{"formula": "rhombohedral hafnium manganese carbide HfMn2C2", "sg": "R-3m", "xc": "r2SCAN", "volume of the conventional unit cell (hexagonal axes, Z = 3) [Å³]": 169.3, "volume per atom [Å³]": 11.29}
{"formula": "orthorhombic magnesium mercury zinc telluride MgHgZn2Te4", "sg": "Ama2", "xc": "HSE06", "volume of the conventional unit cell [Å³]": 1014, "number of atoms in the cell": 32}
{"formula": "Sc2Mg2Rh", "sg": "I4/mmm", "xc": "r2SCAN", "volume of the conventional unit cell (10 atoms) [Å³]": 205.1, "volume per atom [Å³]": 20.51}
{"formula": "Nb", "sg": "Im-3m", "xc": "PBEsol", "volume of the conventional unit cell (2 atoms) [Å³]": 34.86}
{"formula": "trigonal hafnium zirconium chromium nitride HfZrCrN3", "sg": "P3m1", "xc": "r2SCAN", "volume of the conventional unit cell (6 atoms) [Å³]": 64.97}
{"formula": "trigonal sodium lithium beryllium phosphide NaLiBe2P2", "sg": "P-3m1", "xc": "PBEsol", "volume of the conventional unit cell (6 atoms) [Å³]": 91.65, "volume per atom [Å³]": 15.28}
{"formula": "tetragonal intermetallic TaNbAu", "sg": "P4/nmm", "xc": "SG4", "volume of the conventional unit cell (6 atoms) [Å³]": 103.9, "volume per atom [Å³]": 17.31}
{"formula": "BaZn4Si3", "sg": "P4/mmm", "xc": "PET-OMat-S (machine-learned potential)", "volume of the conventional unit cell (8 atoms) [Å³]": 156.0, "volume per atom [Å³]": 19.50}
{"formula": "rhombohedral BaSi2S5", "sg": "R-3c", "xc": "r2SCAN", "volume of the conventional unit cell (hexagonal axes) [Å³]": 4861, "number of formula units Z": 24}
{"formula": "tetragonal cobalt copper aluminum telluride CoCuAl6Te2", "sg": "P4mm", "xc": "r²SCAN+rVV10", "volume of the conventional unit cell [Å³]": 199.4, "number of atoms in the cell": 10}
{"formula": "orthorhombic tantalum osmium silicide Ta3OsSi3", "sg": "Cmcm", "xc": "r2SCAN", "volume of the conventional unit cell [Å³]": 420.8, "number of atoms in the cell": 28}
{"formula": "ZrCuGa", "sg": "P63/mmc", "xc": "PBEsol", "volume of the conventional unit cell (6 atoms) [Å³]": 96.55}
{"formula": "tetragonal intermetallic Ni3Ga2Al", "sg": "P4/mmm", "xc": "PBEsol", "volume of the conventional unit cell (6 atoms) [Å³]": 70.85}
{"formula": "hexagonal AlBNSb", "sg": "P-6m2", "xc": "rVV10", "remark": "doubtful: it relaxed to a cell whose proportions differ from the given one's by over 8%", "volume of the conventional unit cell (4 atoms) [Å³]": 72.78}
{"formula": "rhombohedral Sr2AsI", "sg": "R-3m", "xc": "r2SCAN", "volume of the conventional unit cell (hexagonal axes) [Å³]": 434.2, "number of formula units Z": 3}
{"formula": "cubic praseodymium boride PrB6", "sg": "Pm-3m", "xc": "r2SCAN", "volume of the conventional unit cell (7 atoms) [Å³]": 70.98}
{"formula": "orthorhombic HfGeTe4", "sg": "Cmc2_1", "xc": "rev-vdW-DF2", "volume of the conventional unit cell (24 atoms) [Å³]": 705.4}
{"formula": "rhombohedral bismuth tin sulfide Bi2SnS4", "sg": "R-3m", "xc": "r²SCAN+rVV10", "volume of the conventional unit cell (hexagonal axes, Z = 3) [Å³]": 538.0}
{"formula": "Fe2P-type Pt2Ge", "xc": "PBEsol", "volume of the conventional unit cell [Å³]": 136.9, "number of formula units Z": 3}
{"formula": "cubic barium lanthanum oxide BaLa2O4", "sg": "Fd-3m", "xc": "HSE06", "volume of the conventional unit cell [Å³]": 1146, "number of formula units Z": 8}
{"formula": "rhombohedral silver scandium fluoride AgScF4", "sg": "R-3m", "xc": "rSCAN", "volume of the conventional unit cell (hexagonal axes, Z = 3) [Å³]": 233.1}
{"formula": "orthorhombic Ca2Mg2OF6", "sg": "Pmmn", "xc": "LDA", "volume of the conventional unit cell [Å³]": 264.6, "number of formula units Z": 2}
{"formula": "orthorhombic intermetallic VRuRh4", "sg": "Cmmm", "xc": "r2SCAN", "volume of the conventional unit cell [Å³]": 162.4, "number of atoms in the cell": 12}
{"formula": "trigonal CaMn2PAs", "sg": "P3m1", "xc": "MACE-MPA-0 (machine-learned potential)", "volume of the conventional unit cell [Å³]": 90.19, "number of formula units Z": 1, "volume per atom [Å³]": 18.04}